DFT results

Compound & Space group & Method & Result \\
\hline
CaMgZn17 & R3m, no. 160 & r²SCAN & Ca 3d projected DOS at the Fermi level (states/eV per Ca atom) 0.63; Zn 3d projected DOS at the Fermi level (states/eV per Zn atom) 0.007 \\
YbFeRhGe2 & I-4m2, no. 119 & r²SCAN & Yb 5d projected DOS at the Fermi level (states/eV per Yb atom) 0.21; Yb 4f projected DOS at the Fermi level (states/eV per Yb atom) 1.13; Fe 3d projected DOS at the Fermi level (states/eV per Fe atom) 0.68; Rh 4d projected DOS at the Fermi level (states/eV per Rh atom) 0.36; Ge 4s projected DOS at the Fermi level (states/eV per Ge atom) 0.017; Ge 4p projected DOS at the Fermi level (states/eV per Ge atom) 0.15 \\
La4RuPd & C2/c, no. 15 & r²SCAN & La 5d projected DOS at the Fermi level (states/eV per La atom) 0.92; La 4f projected DOS at the Fermi level (states/eV per La atom) 0.094; Ru 4d projected DOS at the Fermi level (states/eV per Ru atom) 0.42; Pd 4d projected DOS at the Fermi level (states/eV per Pd atom) 0.15 \\
I & Immm, no. 71 & r²SCAN+rVV10 & I 5p projected DOS at the Fermi level (states/eV per I atom) 0.46 \\
MgPd4Ga2Al & R-3m, no. 166 & r²SCAN & Pd 4d projected DOS at the Fermi level (states/eV per Pd atom) 0.21; Ga 4s projected DOS at the Fermi level (states/eV per Ga atom) 0.088; Ga 4p projected DOS at the Fermi level (states/eV per Ga atom) 0.37; Al 3p projected DOS at the Fermi level (states/eV per Al atom) 0.25 \\
Sc2PdAl & Fm-3m & r²SCAN & Sc 3d projected DOS at the Fermi level (states/eV per Sc atom) 0.60; Pd 4d projected DOS at the Fermi level (states/eV per Pd atom) 0.34; Al 3p projected DOS at the Fermi level (states/eV per Al atom) 0.51 \\
TlSnAsTe3 & P21/m, no. 11 & r²SCAN+rVV10 & Tl 6s projected DOS at the Fermi level (states/eV per Tl atom) 0.033; Tl 6p projected DOS at the Fermi level (states/eV per Tl atom) 0.039; Sn 5s projected DOS at the Fermi level (states/eV per Sn atom) 0.12; Sn 5p projected DOS at the Fermi level (states/eV per Sn atom) 0.017; As 4s projected DOS at the Fermi level (states/eV per As atom) 0.010; As 4p projected DOS at the Fermi level (states/eV per As atom) 0.060 \\
MgAg6Zn6 & Immm, no. 71 & r²SCAN & Ag 4d projected DOS at the Fermi level (states/eV per Ag atom) 0.034; Zn 3d projected DOS at the Fermi level (states/eV per Zn atom) 0.005 \\
CuNb2Te4 & Pm, no. 6 & r²SCAN & Cu 3d projected DOS at the Fermi level (states/eV per Cu atom) 0.16; Nb 4d projected DOS at the Fermi level (states/eV per Nb atom) 0.93; Te 5s projected DOS at the Fermi level (states/eV per Te atom) 0.011; Te 5p projected DOS at the Fermi level (states/eV per Te atom) 0.24 \\
Ta3SiN4 & Pm-3m & r²SCAN & Ta 5d projected DOS at the Fermi level (states/eV per Ta atom) 0.75; Si 3p projected DOS at the Fermi level (states/eV per Si atom) 0.044; N 2p projected DOS at the Fermi level (states/eV per N atom) 0.11 \\
La2MgZn4Si3 & P-4m2, no. 115 & r²SCAN & La 5d projected DOS at the Fermi level (states/eV per La atom) 0.46; La 4f projected DOS at the Fermi level (states/eV per La atom) 0.089; Zn 3d projected DOS at the Fermi level (states/eV per Zn atom) 0.007; Si 3p projected DOS at the Fermi level (states/eV per Si atom) 0.12 \\
IrTeSe2 & P1, no. 1 & r²SCAN & Ir 5d projected DOS at the Fermi level (states/eV per Ir atom) 0.023; Te 5s projected DOS at the Fermi level (states/eV per Te atom) 0.001; Te 5p projected DOS at the Fermi level (states/eV per Te atom) 0.030; Se 4p projected DOS at the Fermi level (states/eV per Se atom) 0.030 \\
Ti2Co3 & I4/mmm, no. 139 & r²SCAN & Ti 3d projected DOS at the Fermi level (states/eV per Ti atom) 0.60; Co 3d projected DOS at the Fermi level (states/eV per Co atom) 0.41 \\
BaSr2CaRh & P4/mmm, no. 123 & r²SCAN & Ba 5d projected DOS at the Fermi level (states/eV per Ba atom) 0.66; Sr 4d projected DOS at the Fermi level (states/eV per Sr atom) 0.45; Ca 3d projected DOS at the Fermi level (states/eV per Ca atom) 0.25; Rh 4d projected DOS at the Fermi level (states/eV per Rh atom) 0.12 \\
PdAuAl & P-62m, no. 189 & r²SCAN & Pd 4d projected DOS at the Fermi level (states/eV per Pd atom) 0.10; Au 5d projected DOS at the Fermi level (states/eV per Au atom) 0.048; Al 3p projected DOS at the Fermi level (states/eV per Al atom) 0.23 \\
Ba2AgSi & Amm2, no. 38 & r²SCAN & Ba 5d projected DOS at the Fermi level (states/eV per Ba atom) 0.78; Ag 4d projected DOS at the Fermi level (states/eV per Ag atom) 0.047; Si 3p projected DOS at the Fermi level (states/eV per Si atom) 0.37 \\
Ba8Pd3Au2 & Cmmm, no. 65 & r²SCAN & Ba 5d projected DOS at the Fermi level (states/eV per Ba atom) 0.72; Pd 4d projected DOS at the Fermi level (states/eV per Pd atom) 0.090; Au 5d projected DOS at the Fermi level (states/eV per Au atom) 0.039 \\
Au2Zn2Bi & I4/mmm, no. 139 & r²SCAN & Au 5d projected DOS at the Fermi level (states/eV per Au atom) 0.076; Zn 3d projected DOS at the Fermi level (states/eV per Zn atom) 0.006; Bi 6s projected DOS at the Fermi level (states/eV per Bi atom) 0.013; Bi 6p projected DOS at the Fermi level (states/eV per Bi atom) 0.81 \\
Ba2Pt3AuSb4 & P-4m2, no. 115 & r²SCAN+rVV10 & Ba 5d projected DOS at the Fermi level (states/eV per Ba atom) 0.39; Pt 5d projected DOS at the Fermi level (states/eV per Pt atom) 0.38; Au 5d projected DOS at the Fermi level (states/eV per Au atom) 0.13; Sb 5s projected DOS at the Fermi level (states/eV per Sb atom) 0.062; Sb 5p projected DOS at the Fermi level (states/eV per Sb atom) 0.51 \\
Pd3PtAg & C2/m & r²SCAN & Pd 4d projected DOS at the Fermi level (states/eV per Pd atom) 1.12; Pt 5d projected DOS at the Fermi level (states/eV per Pt atom) 1.55; Ag 4d projected DOS at the Fermi level (states/eV per Ag atom) 0.12 \\
BaEuCd4 & P6/mmm, no. 191 & r²SCAN & Ba 5d projected DOS at the Fermi level (states/eV per Ba atom) 0.67; Eu 5d projected DOS at the Fermi level (states/eV per Eu atom) 1.09; Eu 4f projected DOS at the Fermi level (states/eV per Eu atom) 0.44; Cd 4d projected DOS at the Fermi level (states/eV per Cd atom) 0.005 \\
Sc2Ru3Cu & R-3m & r²SCAN & Sc 3d projected DOS at the Fermi level (states/eV per Sc atom) 0.52; Ru 4d projected DOS at the Fermi level (states/eV per Ru atom) 1.26; Cu 3d projected DOS at the Fermi level (states/eV per Cu atom) 0.17 \\
Ba2CeYO6 & P21/c, no. 14 & r²SCAN & Ba 5d projected DOS at the Fermi level (states/eV per Ba atom) 0.034; Ce 5d projected DOS at the Fermi level (states/eV per Ce atom) 0.012; Ce 4f projected DOS at the Fermi level (states/eV per Ce atom) 0.36; Y 4d projected DOS at the Fermi level (states/eV per Y atom) 0.029; O 2p projected DOS at the Fermi level (states/eV per O atom) 0.74 \\
Sr2PdPt3Sn4 & P-4m2, no. 115 & r²SCAN & Sr 4d projected DOS at the Fermi level (states/eV per Sr atom) 0.42; Pd 4d projected DOS at the Fermi level (states/eV per Pd atom) 0.25; Pt 5d projected DOS at the Fermi level (states/eV per Pt atom) 0.25; Sn 5s projected DOS at the Fermi level (states/eV per Sn atom) 0.043; Sn 5p projected DOS at the Fermi level (states/eV per Sn atom) 0.46 \\